Computed values

[DFT-r2SCAN] hollandite TiO2 [I4/m, No. 87] (remark: doubtful): directionally averaged hole effective mass (harmonic mean) = 2.022 m0 [lab value: TiO2 (anatase, I41/amd): hole mass 0.8 m_e]